Formula & Space group & Functional & Result \\
\hline
1T-PtSe2 & - & r2SCAN+D4 & cell volume V 64.68 Å³; number of atoms in the cell 3 \\
CsCl-type RuAl & - & MACE-MPA-0 (machine-learned potential) & volume of the unit cell (Z = 1) 27.25 Å³; volume per atom 13.63 Å³ \\
VSi4C5 & #160 & PBEsol & unit cell volume (hexagonal axes) 316.2 Å³; number of formula units Z 3 \\
Cd2ZrO4 & #74 & vdW-DF3-opt2 & unit cell volume (28 atoms) 404.4 Å³ \\
Ba3Mg3Bi4 & #220 & r2SCAN+rVV10 & volume of the unit cell 1343 Å³; number of formula units Z 4 \\
BaSb2O6 & #162 & r2SCAN+rVV10 & unit cell volume 140.8 Å³; number of formula units Z 1; volume per atom 15.64 Å³ \\
HfZr4N5 & #87 & LAK & unit-cell volume 245.3 Å³; number of formula units Z 2 \\
Ba2CoPtN & #123 & r²SCAN & unit cell volume 115.0 Å³; number of formula units Z 1 \\